YMgNi2In4 (space group Amm2) by r²SCAN -> real part of the dielectric function at 633 nm 1.3, ε2 at 633 nm 21
La2Zn5Ge (space group Cmcm) by r²SCAN -> real part of the dielectric function at 633 nm 1.2, ε2 at 633 nm 24
Ta3VIr4 (space group P2/m) by r²SCAN -> real part of the dielectric function at 633 nm 12, ε2 at 633 nm 21
Au2SbTe (space group R-3m) by r²SCAN -> real part of the dielectric function at 633 nm -19, ε2 at 633 nm 16
ZrCuAu2 (space group Pmmn) by r²SCAN -> real part of the dielectric function at 633 nm 0.57, ε2 at 633 nm 19
TbMo6S8 (space group R-3) by r²SCAN -> real part of the dielectric function at 633 nm 21, ε2 at 633 nm 13
La2ScRh3Sb4 (space group P-4m2) by r²SCAN -> real part of the dielectric function at 633 nm 5.4, ε2 at 633 nm 14
Ru2NbIn (space group P4/mmm) by r²SCAN -> real part of the dielectric function at 633 nm 25, ε2 at 633 nm 33